Formula, Space group, Method, Result
Pb3 S2 Se1, I4/mmm, TPSS, unit cell volume 331.1 Å³; number of formula units Z 2
Ge1 Sr3 Te1, P3m1, PBEsol, conventional cell volume 176.3 Å³; number of atoms in the cell 5; volume per atom 35.25 Å³
zinc-blende CdSe, F-43m, r2SCAN, volume of the conventional unit cell 230.7 Å³; number of formula units Z 4
Lu2 O5 Sr3 Te1, P4/mmm, r2SCAN, unit cell volume 208.7 Å³; number of atoms in the cell 11
La2Mn2I, P-6m2, PET-OMat-S (machine-learned potential), cell volume (5 atoms) 135.5 Å³
Li1 Po1 S1 Se1, F222, PBEsol, unit cell volume 736.5 Å³; number of atoms in the cell 32
Cl1 Cs2 I5 Ta1, I4mm, r²SCAN+rVV10, cell volume V (Z = 2) 734.2 Å³
Cs4 Cu1 Ge2 In1 S8, C2, HSEsol, unit cell volume (Z = 2) 971.8 Å³
NbPt, P2/m, PBEsol, cell volume V 95.26 Å³; number of atoms in the cell 6
hcp Ag, -, GFN1-xTB (tight binding), unit cell volume 37.87 Å³; number of atoms in the cell 2
Zr-Mn-Al compound ZrMn₄Al₈, I4/mmm, r2SCAN, conventional cell volume 361.2 Å³; number of atoms in the cell 26
mercury titanium molybdenum oxide (HgTiMoO₆), Cm, r²SCAN+D4, unit cell volume (18 atoms) 231.3 Å³